DFT results

AgKO4Zn3 (Cm, No. 8), (010) biaxial strain, ε = +2.4% | DFT-HSE06 | longest distance from Ag to its first shell of neighbours 2.347 Å | strain normal to the (010) plane -1.879 %